Simulation summary

[r²SCAN+rVV10] tetragonal C8H16O4 (#79): electron DOS mass mde = 2.0 m_e, effective density of states at the conduction band edge at 300 K = 7.1e+19 cm⁻³, E_CB2 − E_CB1 = 0.44 eV, mh* = 1.9 m_e, hole DOS mass mdh = 8.7 m_e, hole effective density of states (Nv) at 300 K = 6.4e+20 cm⁻³
[r²SCAN+rVV10] rhombohedral PtSeS (#166): electron DOS mass mde = 1.7 m_e, effective density of states at the conduction band edge at 300 K = 5.7e+19 cm⁻³, E_CB2 − E_CB1 = 0.59 eV, mh* = 0.98 m_e, hole DOS mass mdh = 3.9 m_e, hole effective density of states (Nv) at 300 K = 2e+20 cm⁻³
[DFT-r2SCAN] rhombohedral AgScSeS (#160): electron DOS mass mde = 2.8 m_e, effective density of states at the conduction band edge at 300 K = 1.2e+20 cm⁻³, E_CB2 − E_CB1 = 1.32 eV, mh* = 0.58 m_e, hole DOS mass mdh = 0.97 m_e, hole effective density of states (Nv) at 300 K = 2.4e+19 cm⁻³
[r²SCAN+rVV10] monoclinic C14H10Cl2N2 (#14): electron DOS mass mde = 4.7 m_e, effective density of states at the conduction band edge at 300 K = 2.6e+20 cm⁻³, E_CB2 − E_CB1 = 0.00 eV, mh* = 4.1 m_e, hole DOS mass mdh = 5.5 m_e, hole effective density of states (Nv) at 300 K = 3.2e+20 cm⁻³
[r²SCAN+U] hexagonal Na2Ba6Mn2Ru2O17 (#194): electron DOS mass mde = 6.6 m_e, effective density of states at the conduction band edge at 300 K = 4.2e+20 cm⁻³, energy separation to the next conduction band of the same spin = 0.00 eV, mh* = 12 m_e, hole DOS mass mdh = 11 m_e, hole effective density of states (Nv) at 300 K = 9.7e+20 cm⁻³
[DFT-r2SCAN] trigonal barium ruthenium iridium oxide (BaRuIrO6) (#149): electron DOS mass mde = 3.6 m_e, effective density of states at the conduction band edge at 300 K = 1.7e+20 cm⁻³, energy separation to the next conduction band of the same spin = 0.00 eV, mh* = 24 m_e, hole DOS mass mdh = 23 m_e, hole effective density of states (Nv) at 300 K = 2.8e+21 cm⁻³
[r²SCAN+rVV10] triclinic CuAl(SO4)2Cl·14H2O (#2): electron DOS mass mde = 4.4 m_e, effective density of states at the conduction band edge at 300 K = 2.3e+20 cm⁻³, energy separation to the next conduction band of the same spin = 2.87 eV, separation between Ec↑ and Ec↓ = 2.86 eV, hole DOS mass mdh = 11 m_e, hole effective density of states (Nv) at 300 K = 9.5e+20 cm⁻³
[DFT-r2SCAN] SnOF2 (P21): electron DOS mass mde = 0.36 m_e, effective density of states at the conduction band edge at 300 K = 5.4e+18 cm⁻³, E_CB2 − E_CB1 = 2.98 eV, mh* = 6.5 m_e, hole DOS mass mdh = 9.2 m_e, hole effective density of states (Nv) at 300 K = 7e+20 cm⁻³
[DFT-r2SCAN] T′-neodymium cuprate (#139): electron DOS mass mde = 2.4 m_e, effective density of states at the conduction band edge at 300 K = 9.4e+19 cm⁻³, energy separation to the next conduction band of the same spin = 4.52 eV, mh* = 0.52 m_e, hole DOS mass mdh = 2.6 m_e, hole effective density of states (Nv) at 300 K = 1.1e+20 cm⁻³
[r²SCAN+U] triclinic sodium copper manganese chloride (Na2CuMnCl6) (#1): electron DOS mass mde = 11 m_e, effective density of states at the conduction band edge at 300 K = 9.3e+20 cm⁻³, energy separation to the next conduction band of the same spin = 3.76 eV, separation between Ec↑ and Ec↓ = 3.72 eV, mh* = 11 m_e, hole DOS mass mdh = 7.2 m_e
[r²SCAN+U] triclinic cesium vanadium molybdenum oxide (CsV2MoO8) (#2): electron DOS mass mde = 3.1 m_e, effective density of states at the conduction band edge at 300 K = 1.4e+20 cm⁻³, energy separation to the next conduction band of the same spin = 0.38 eV, mh* = 4.3 m_e, hole DOS mass mdh = 9.3 m_e, hole effective density of states (Nv) at 300 K = 7.1e+20 cm⁻³
[DFT-r2SCAN] triclinic sodium uranium tungsten oxide (Na2UW2O10) (#2): electron DOS mass mde = 20 m_e, effective density of states at the conduction band edge at 300 K = 2.2e+21 cm⁻³, E_CB2 − E_CB1 = 0.00 eV, mh* = 3.9 m_e, hole DOS mass mdh = 3.7 m_e, hole effective density of states (Nv) at 300 K = 1.8e+20 cm⁻³